Calculated properties

crystal; space group; theory; result
La3CoGa3Si2; #189; r2SCAN; "elastic stiffness C11 94.4 GPa; elastic stiffness C12 56.6 GPa; elastic stiffness C13 54.6 GPa; elastic stiffness C33 149 GPa; elastic stiffness C44 69.1 GPa"
Sr6Sb3O2; I4/mmm; r2SCAN+rVV10; "elastic stiffness C11 63.3 GPa; elastic stiffness C12 43.8 GPa; elastic stiffness C13 27.4 GPa; elastic stiffness C33 78.9 GPa; elastic stiffness C44 20.0 GPa; elastic stiffness C66 37.6 GPa"
NaBiF6; #148; r2SCAN; elastic stiffness C15 -4.0 GPa
Na2PdF4; #14; r2SCAN; elastic stiffness C46 1.7 GPa
RuSeS; #31; r2SCAN; "elastic stiffness C44 120 GPa; elastic stiffness C55 72.9 GPa; elastic stiffness C66 124 GPa"
TiMnIrSi; #216; r2SCAN; "elastic stiffness C11 456 GPa; elastic stiffness C12 159 GPa; elastic stiffness C44 131 GPa"
PdCu2Zn5; #139; r2SCAN; "elastic stiffness C11 179 GPa; elastic stiffness C12 87.7 GPa; elastic stiffness C13 130 GPa; elastic stiffness C33 139 GPa; elastic stiffness C44 85.0 GPa; elastic stiffness C66 50.0 GPa"
Pt2AuSn4; #166; r2SCAN; "elastic stiffness C11 144 GPa; elastic stiffness C12 90.7 GPa; elastic stiffness C13 69.8 GPa; elastic stiffness C33 199 GPa; elastic stiffness C44 21.0 GPa; elastic stiffness C14 -7.2 GPa"
CoFeP2O7; P1; r2SCAN+U; "elastic stiffness C45 -8.0 GPa; elastic stiffness C46 -7.2 GPa; elastic stiffness C56 -10.3 GPa"
Rb4Mn3Cl10; #139; r2SCAN+U+rVV10; "elastic stiffness C11 58.6 GPa; elastic stiffness C12 16.5 GPa; elastic stiffness C13 18.0 GPa; elastic stiffness C33 56.0 GPa; elastic stiffness C44 9.4 GPa; elastic stiffness C66 16.4 GPa"
Nb4Mo3Ru; Pmmm; r2SCAN; "elastic stiffness C44 139 GPa; elastic stiffness C55 66.8 GPa; elastic stiffness C66 76.5 GPa"
FeOCl; #59; r2SCAN+U+rVV10; "elastic stiffness C44 13.3 GPa; elastic stiffness C55 15.6 GPa; elastic stiffness C66 58.1 GPa"
Sr2SnGeTe4; #10; r2SCAN+rVV10; "elastic stiffness C44 39.7 GPa; elastic stiffness C55 39.6 GPa; elastic stiffness C66 27.3 GPa; elastic stiffness C15 -16.9 GPa; elastic stiffness C25 17.1 GPa; elastic stiffness C35 0.0 GPa"
ScPd2Cu; #123; r2SCAN; "elastic stiffness C11 211 GPa; elastic stiffness C12 122 GPa; elastic stiffness C13 120 GPa; elastic stiffness C33 213 GPa; elastic stiffness C44 55.5 GPa; elastic stiffness C66 91.4 GPa"
CrPt6Cu5; #71; r2SCAN; "elastic stiffness C11 296 GPa; elastic stiffness C12 184 GPa; elastic stiffness C13 182 GPa; elastic stiffness C22 242 GPa; elastic stiffness C23 179 GPa; elastic stiffness C33 301 GPa"
Sr4LaMn5O13; #6; r2SCAN+U; "elastic stiffness C44 92.3 GPa; elastic stiffness C55 77.1 GPa; elastic stiffness C66 86.8 GPa; elastic stiffness C15 6.1 GPa; elastic stiffness C25 -7.2 GPa; elastic stiffness C35 -14.6 GPa"
SrInSnBi; Pmmm; r2SCAN+rVV10; "elastic stiffness C11 67.5 GPa; elastic stiffness C12 31.2 GPa; elastic stiffness C13 34.9 GPa; elastic stiffness C22 61.4 GPa; elastic stiffness C23 33.8 GPa; elastic stiffness C33 58.2 GPa"
W3Al4Ge2; #5; r2SCAN; "elastic stiffness C11 361 GPa; elastic stiffness C12 85.4 GPa; elastic stiffness C13 93.8 GPa; elastic stiffness C22 351 GPa; elastic stiffness C23 78.9 GPa; elastic stiffness C33 430 GPa"
CaMoO3; #15; r2SCAN+U; elastic stiffness C46 26.6 GPa
K3SbTe3; #198; r2SCAN+rVV10; "elastic stiffness C11 24.9 GPa; elastic stiffness C12 7.4 GPa; elastic stiffness C44 6.9 GPa"
Zn2TiO4; #227; r2SCAN; "elastic stiffness C11 245 GPa; elastic stiffness C12 155 GPa; elastic stiffness C44 80.9 GPa"
La6P2Se3S; C2/m; r2SCAN+rVV10; elastic stiffness C46 -12.1 GPa
LaZrNi2As2; #164; r2SCAN; "elastic stiffness C11 233 GPa; elastic stiffness C12 114 GPa; elastic stiffness C13 82.5 GPa; elastic stiffness C33 166 GPa; elastic stiffness C44 63.9 GPa; elastic stiffness C14 9.3 GPa"
BeZnSi2As4; #82; r2SCAN; elastic stiffness C16 0.6 GPa
Ru5Ga4Ge; #123; r2SCAN; "elastic stiffness C11 350 GPa; elastic stiffness C12 165 GPa; elastic stiffness C13 166 GPa; elastic stiffness C33 350 GPa; elastic stiffness C44 83.9 GPa; elastic stiffness C66 104 GPa"
monoclinic MnSb2S4; -; r2SCAN+rVV10; elastic stiffness C46 -2.8 GPa
NiIrCu2; C2/m; r2SCAN; elastic stiffness C46 19.4 GPa
LaY5Al6; #71; r2SCAN; "elastic stiffness C11 132 GPa; elastic stiffness C13 3.3 GPa; elastic stiffness C22 79.6 GPa; elastic stiffness C23 50.5 GPa; elastic stiffness C33 133 GPa"
Mg4RhZn3; #123; r2SCAN; "elastic stiffness C11 143 GPa; elastic stiffness C12 10.1 GPa; elastic stiffness C13 68.1 GPa; elastic stiffness C33 79.5 GPa; elastic stiffness C44 72.9 GPa; elastic stiffness C66 16.1 GPa"
Sc4CuC2; #63; r2SCAN; "elastic stiffness C44 33.8 GPa; elastic stiffness C55 56.7 GPa; elastic stiffness C66 66.8 GPa"
Ba2ZnBiAs; #36; r2SCAN+rVV10; "elastic stiffness C11 68.0 GPa; elastic stiffness C12 27.2 GPa; elastic stiffness C13 28.2 GPa; elastic stiffness C22 49.2 GPa; elastic stiffness C23 24.5 GPa; elastic stiffness C33 58.8 GPa"
CsH2PO4; #4; r2SCAN; elastic stiffness C46 -2.0 GPa